PET-OMat-S (machine-learned potential) predicts that tetragonal Sc2InAlN4 in P4mm, No. 99 has a conventional cell volume of 90.31 Å³ and a number of formula units Z of 1.
r²SCAN predicts that tetragonal Fe4CoGa in P4/mmm, No. 123 has a unit cell volume (6 atoms) of 71.52 Å³.
SevenNet-0 (machine-learned potential) gives monoclinic Ag2CdGeSeTe3 in Cm, No. 8 a volume of the unit cell of 507.3 Å³ and a number of atoms in the cell of 16.
r²SCAN predicts that rhombohedral HfTaC2 in R-3m, No. 166 has a unit cell volume (hexagonal axes) of 140.6 Å³ and a number of formula units Z of 3.